Simulation summary

- FeInTh2AsO5 in P2_1/m: r2SCAN crystallographic density D_x 7.94 g/cm3, energy above the convex hull of competing phases 92 meV per atom, E_coh per atom 6.39 eV/atom, DOS at E_F 0.06 per eV per atom
- Ca2Cu in Pnma: optB86b-vdW crystallographic density D_x 2.71 g/cm3, energy above the convex hull of competing phases -5 meV per atom, DOS at E_F 0.75 per eV per atom